Computed values

According to HSE, Ag2ZnPtO4 in P2/c has a conventional cell volume (Z = 2) of 208.2 Å³.